Simulation summary

r²SCAN+rVV10 and r²SCAN predicts that BaPdS2 [Cmcm] has a Tr(ε∞)/3 of 7.04. r2SCAN meta-GGA gives MgTa2S4 [Imm2] a Tr(ε∞)/3 of 11.18. r2SCAN meta-GGA predicts that fischesserite (AuAg₃Se₂) has a Tr(ε∞)/3 of 13.03. r²SCAN+rVV10 and r²SCAN gives CdAg₂GeTe₂Se₂ [C2] a Tr(ε∞)/3 of 10.40.